Compound; Symmetry; Theory; Result
GeMg2Se2Te2; #5; r²SCAN+rVV10; "volume of the conventional unit cell 410.6 Å³; number of atoms in the cell 14"
MoReS8TaZr; #25; HSE06+D3(BJ); "volume of the conventional unit cell 214.3 Å³; number of formula units Z 1"
orthorhombic perovskite NdO3V; -; DFT (r2SCAN); "volume of the conventional unit cell 236.4 Å³; number of formula units Z 4"
Ag2Cd3HgO24Sr4V6; #1; DFT (r2SCAN); "volume of the conventional unit cell 585.6 Å³; number of formula units Z 1"
Cl3La3Si; #214; r²SCAN+rVV10; volume of the conventional unit cell (56 atoms) 1678 Å³
Al2CaTe4; #166; r²SCAN+rVV10; "volume of the conventional unit cell (hexagonal axes) 689.9 Å³; number of formula units Z 3; volume per atom 32.85 Å³"
Br2ClP3Zn6; #157; PET-OMat-S+D3(BJ) (machine-learned potential); "volume of the conventional unit cell 276.6 Å³; number of atoms in the cell 12"
Zr4Pt2N; Fd-3m; DFT (r2SCAN); "volume of the conventional unit cell 1960 Å³; number of atoms in the cell 112"
Ge5Pb3; #25; DFT (r2SCAN); "volume of the conventional unit cell 235.2 Å³; number of atoms in the cell 8"
Na3AlSiSe; Ima2; SevenNet-0+D3(BJ) (machine-learned potential); "volume of the conventional unit cell (24 atoms) 575.9 Å³; volume per atom 23.99 Å³"
Pd16ScZr; #12; PET-MAD-S 1.6 (machine-learned potential); volume of the conventional unit cell (36 atoms) 555.6 Å³
AlBiGe; #10; r²SCAN+rVV10; "volume of the conventional unit cell 1256 Å³; number of formula units Z 16"
C5Hf5O2; #12; SevenNet-0 (machine-learned potential); "volume of the conventional unit cell 290.8 Å³; number of formula units Z 2; volume per atom 12.12 Å³"
BGa2InSb4; #160; DFT (PBEsol); "volume of the conventional unit cell (hexagonal axes) 653.1 Å³; number of atoms in the cell 24"
CaIn2O4; #227; DFT (r2SCAN); "volume of the conventional unit cell 798.6 Å³; number of atoms in the cell 56"
Ge6MnRu6Sc4; #229; DFT (PBE); "volume of the conventional unit cell 544.0 Å³; number of atoms in the cell 34; volume per atom 16.00 Å³"
Ag3Ba2PdZn4; #21; DFT (r2SCAN); "volume of the conventional unit cell (Z = 2) 452.4 Å³; volume per atom 22.62 Å³"
CoHf5; #65; DFT (PBEsol); "volume of the conventional unit cell 231.6 Å³; number of atoms in the cell 12"
Cd4Cu2La3; #12; DFT (PBEsol); "volume of the conventional unit cell 423.2 Å³; number of atoms in the cell 18"
B2MoTh; #62; DFT (PBE); volume of the conventional unit cell (16 atoms) 228.0 Å³
ZrTiI4; Cm; r²SCAN+D3(BJ); "volume of the conventional unit cell 373.0 Å³; number of formula units Z 2"
CdSbSe3; R-3; r²SCAN+D3(BJ); "volume of the conventional unit cell (hexagonal axes) 828.2 Å³; number of formula units Z 6"
AlFeO4Sr; #12; r²SCAN+U+rVV10; "volume of the conventional unit cell 302.1 Å³; number of atoms in the cell 28"
AsF6Tl; #148; DFT (PBEsol); volume of the conventional unit cell (hexagonal axes, Z = 3) 369.3 Å³